First-principles data

## Sr3Sn5 in Cmcm
r2SCAN results
unscreened free-carrier plasma energy ħω_p: 2.70 eV
lowest unscreened intraband plasma energy over electric-field directions: 2.27 eV
lowest plasmon frequency: 12.08 eV
fraction of incident sunlight absorbed by an opaque specimen: 46 %
fraction of daylight transmitted by a 10-nm-thick film: 19 %
width of the hyperbolic frequency range: 0.00 eV

## Hf3NiAl3Ge2 in P-62m
r2SCAN results
unscreened free-carrier plasma energy ħω_p: 2.87 eV
lowest unscreened intraband plasma energy over electric-field directions: 1.91 eV
lowest plasmon frequency: 18.20 eV
fraction of incident sunlight absorbed by an opaque specimen: 46 %
fraction of daylight transmitted by a 10-nm-thick film: 21 %
width of the hyperbolic frequency range: 0.00 eV

## La2Mg2In3 in Cmcm
r2SCAN results
unscreened free-carrier plasma energy ħω_p: 2.32 eV
lowest unscreened intraband plasma energy over electric-field directions: 1.71 eV
lowest plasmon frequency: 11.55 eV
localized surface plasmon resonance quality factor −ε1/ε2 at 633 nm: 0.05
fraction of incident sunlight absorbed by an opaque specimen: 44 %
fraction of daylight transmitted by a 10-nm-thick film: 21 %

## Mg3Zr2 in R-3m
r2SCAN results
unscreened free-carrier plasma energy ħω_p: 3.62 eV
lowest unscreened intraband plasma energy over electric-field directions: 3.02 eV
lowest plasmon frequency: 12.75 eV
localized surface plasmon resonance quality factor −ε1/ε2 at 633 nm: 0.87
fraction of incident sunlight absorbed by an opaque specimen: 27 %
fraction of daylight transmitted by a 10-nm-thick film: 22 %

## YZrIr in P-62m
r2SCAN results
unscreened free-carrier plasma energy ħω_p: 2.91 eV
lowest unscreened intraband plasma energy over electric-field directions: 2.59 eV
lowest plasmon frequency: 13.14 eV
fraction of incident sunlight absorbed by an opaque specimen: 48 %
fraction of daylight transmitted by a 10-nm-thick film: 32 %
width of the hyperbolic frequency range: 0.00 eV

## Ca2PdCu in Fm-3m
r2SCAN results
unscreened free-carrier plasma energy ħω_p: 5.75 eV
lowest plasmon frequency: 5.34 eV
localized surface plasmon resonance quality factor −ε1/ε2 at 633 nm: 1.6
fraction of incident sunlight absorbed by an opaque specimen: 32 %
fraction of daylight transmitted by a 10-nm-thick film: 49 %
interband ε2 averaged over 800–2500 nm: 18

## Ag3GaAl2 in Pmmn
r2SCAN results
unscreened free-carrier plasma energy ħω_p: 5.85 eV
lowest unscreened intraband plasma energy over electric-field directions: 5.34 eV
lowest plasmon frequency: 10.82 eV
localized surface plasmon resonance quality factor −ε1/ε2 at 633 nm: 0.57
fraction of incident sunlight absorbed by an opaque specimen: 26 %
fraction of daylight transmitted by a 10-nm-thick film: 14 %

## Ca4AgCd3 in R-3m
r2SCAN results
unscreened free-carrier plasma energy ħω_p: 5.14 eV
lowest plasmon frequency: 9.93 eV
localized surface plasmon resonance quality factor −ε1/ε2 at 633 nm: 0.69
fraction of incident sunlight absorbed by an opaque specimen: 29 %
fraction of daylight transmitted by a 10-nm-thick film: 50 %
width of the hyperbolic frequency range: 0.00 eV

## La2IrPt3Ga4 in P-4m2
r2SCAN results
unscreened free-carrier plasma energy ħω_p: 4.06 eV
lowest unscreened intraband plasma energy over electric-field directions: 2.90 eV
lowest plasmon frequency: 13.51 eV
localized surface plasmon resonance quality factor −ε1/ε2 at 633 nm: 0.12
fraction of incident sunlight absorbed by an opaque specimen: 41 %
fraction of daylight transmitted by a 10-nm-thick film: 28 %

## Ba2YAg3Bi4 in P-4m2
r2SCAN+rVV10 results
unscreened free-carrier plasma energy ħω_p: 3.44 eV
lowest unscreened intraband plasma energy over electric-field directions: 1.14 eV
lowest plasmon frequency: 10.82 eV
fraction of incident sunlight absorbed by an opaque specimen: 53 %
fraction of daylight transmitted by a 10-nm-thick film: 35 %
width of the hyperbolic frequency range: 0.45 eV

## Pd6BiSb2 in P-62m
r2SCAN results
unscreened free-carrier plasma energy ħω_p: 5.34 eV
lowest unscreened intraband plasma energy over electric-field directions: 4.62 eV
lowest plasmon frequency: 13.39 eV
localized surface plasmon resonance quality factor −ε1/ε2 at 633 nm: 0.22
fraction of incident sunlight absorbed by an opaque specimen: 40 %
fraction of daylight transmitted by a 10-nm-thick film: 31 %

## ScRu2Al in Imm2
r2SCAN results
unscreened free-carrier plasma energy ħω_p: 2.90 eV
lowest unscreened intraband plasma energy over electric-field directions: 2.53 eV
lowest plasmon frequency: 16.61 eV
fraction of incident sunlight absorbed by an opaque specimen: 44 %
fraction of daylight transmitted by a 10-nm-thick film: 20 %
width of the hyperbolic frequency range: 0.00 eV